r2SCAN run on ordered Ge0.3125Si0.6875 in No. 1 (remark: signs depend on the cell's orientation) finished: electrooptic constant r11 = 0.00 pm/V, electrooptic constant r41 = 0.00 pm/V, electrooptic constant r52 = 0.00 pm/V, electrooptic constant r51 = 0.00 pm/V, electrooptic constant r13 = 0.00 pm/V, electrooptic constant r42 = 0.00 pm/V
r2SCAN run on Mg2IrCu in Fm-3m finished: volume per atom = 14.8 Å³/atom
rev-vdW-DF2 run on Ge3Si6C5 in No. 160 finished: volume per atom = 13.1 Å³/atom
r2SCAN+rVV10 run on Ba3ZnIn in No. 63 finished: Ba 5d partial density of states at the Fermi level per eV per Ba atom = 0.60, Zn 3d partial density of states at the Fermi level per eV per Zn atom = 0.005, In 5s partial density of states at the Fermi level per eV per In atom = 0.020, In 5p partial density of states at the Fermi level per eV per In atom = 0.71
r2SCAN run on ordered Cd0.75Mg0.25Se0.625Te0.375 in No. 156 finished: hole effective mass (harmonic mean over directions) = 0.341 mₑ
r2SCAN+rVV10 with HSE06 band edges run on W3Te2Se4 in No. 187, selenium monovacancy, Wyckoff site 2g, x = 0, y = 0, z = 0.25 (remark: further charges may be stable) finished: ZPL energy for hole capture by the -1 charge state = 0.82 eV, E_rel (h⁺ capture at q = -1) = 0.11 eV, mean energy of the phonons coupled to hole capture by a centre of charge -1 = 17 meV, S (Huang–Rhys, lower bound) for h⁺ capture at q = -1 = 6.5, classical energy barrier for hole capture by multiphonon emission at charge -1 = 1.18 eV, peak emission energy E_em for hole capture at charge -1 (if radiative) = 0.71 eV
the study of adsorption in HSE06+D4 (starting from r2SCAN's structures) run on Pd2SeI2 in No. 141, (103) surface plane, slab: large finished: CO adsorption energy (HSE06+D4) = -1.42 eV
r2SCAN+rVV10 run on Pb2SCl2 in P-3m1 finished: in-plane (ab) electron effective mass = 0.29 mₑ, m_e*[001] = 28 mₑ
PBEsol run on B2PN in No. 160 finished: formation energy from the elements = -0.35 eV per atom
r2SCAN run on BaAg2Nb2O7 in No. 44 finished: energy above the convex hull = 65 meV per atom, cohesive energy of the solid = 5.69 eV per atom, density ρ = 6.23 g cm⁻³
r2SCAN+rVV10 run on β-CuI in No. 164 finished: abs(C_Q) for I = 321 MHz, maximum iodine nuclear quadrupole resonance (NQR) frequency = 96.2 MHz
r2SCAN run on crystalline Hf on a-Al2O3, interfacial oxygen 2 nm⁻² (remark: a learned potential made the glass; this method failed its lab check) finished: metal gate effective work function = 3.499 eV
r2SCAN+U run on Na4VO4 in No. 2 finished: density of states effective mass for electrons = 0.76 mₑ, conduction band effective density of states N_c at 300 K = 1.6e+19 cm^-3, energy distance to the next-lowest conduction band with the same spin orientation = 0.08 eV, effective mass of holes = 30 mₑ, density of states effective mass of holes = 17 mₑ, effective density of states in the valence band at 300 K = 1.7e+21 cm^-3
r2SCAN run on Ni6Pt5 in P1 finished: shear modulus = 87 GPa, Young's modulus (Y) = 229 GPa
r2SCAN run on DyOF in No. 166 finished: density of states effective mass for electrons = 5.1 mₑ, conduction band effective density of states N_c at 300 K = 2.9e+20 cm^-3, E_CB2 − E_CB1 = 1.63 eV, effective mass of holes = 2.8 mₑ, density of states effective mass of holes = 8.4 mₑ, effective density of states in the valence band at 300 K = 6.1e+20 cm^-3
HSE06+SOC run on ordered Zr0.5Ti0.5Se2 in No. 10, hole carriers finished: S (300 K, doping 1e+18 cm⁻³) = 358 μV K⁻¹, S (300 K, doping 1e+19 cm⁻³) = 190 μV K⁻¹, S (300 K, doping 1e+20 cm⁻³) = 86 μV K⁻¹, S (300 K, doping 1e+21 cm⁻³) = 25 μV K⁻¹
r2SCAN run on Eu(NH3)(BH4)2 in No. 62 finished: energy above the convex hull = 0.0 meV per atom, cohesive energy of the solid = 3.42 eV per atom, density ρ = 2.54 g cm⁻³
r2SCAN+rVV10 run on InSbI4 in No. 12 finished: energy above the convex hull = 130 meV per atom, cohesive energy of the solid = 2.24 eV per atom, density ρ = 4.94 g cm⁻³, E_form (SOC) = -0.345 eV per atom
PBEsol run on TaAl2 in No. 191 finished: lowest ω_opt(Γ) (< 0 if imaginary) = 111.6 cm^-1
HSE06 run on Ti3NbO8 in No. 36 finished: magnitude of the largest Ti magnetic moment within atomic spheres = 0.29 Bohr magnetons
r2SCAN+rVV10 run on W(110) on top of TiO2-terminated SrTiO3(001) (remark: this method failed a lab check: a work of adhesion's change between two substrates) finished: separation work = 2.17 J/m2, work of adhesion (capped at twice the metal surface energy) = 2.17 J/m2, contact angle θ = 116 °
r2SCAN run on Hf2CrPd9 in No. 123 finished: calculated band-gap energy (incl. SOC) = 0.00 eV
r2SCAN run on Mg6PtGa2 in No. 189 finished: volume per atom = 19.1 Å³/atom
TASK run on ordered Sc0.5In0.5N in No. 160 finished: average electron effective mass = 0.24 mₑ